{"compound": "Dy2O2Se", "space_group": "P-3m1, No. 164", "method": "r2SCAN meta-GGA", "remark": "doubtful: it includes the strain energy of another functional's geometry", "E_f [eV/atom]": -3.3}
{"compound": "Ti2RhPt5", "space_group": "Pbam, No. 55", "method": "r2SCAN meta-GGA", "E_f [eV/atom]": -0.9}